Simulation summary

CoP2O6 (space group C2/c) | r2SCAN+U | energy above hull: 0.0 meV/atom | density: 3.36 g/cm³
Np4PuS10 (space group I4/m) | r2SCAN | mean electron effective mass: 7.00 electron masses
Hf2ZrAlN (space group Cmcm) | r2SCAN | volume: 16.9 Å³ per atom
amorphous Hf0.5Nb0.5O1.37N0.59 on GaN | dielectric-dependent PBE0 (remark: a learned potential made the glass) | calculated insulator gap: 3.653 eV